Calculated properties

crystal; symmetry; theory; result
In2RhIr; Fm-3m; TPSS; unit cell volume (16 atoms) 267.6 Å³
MnMg2LiO4; Imma; r2SCAN+U; "unit cell volume 287.7 Å³; number of formula units Z 4; volume per atom 8.990 Å³"